optB86b-vdW+U predicts that BeZnSeTe in P3m1 has a cell volume V (Z = 1) of 90.45 Å³.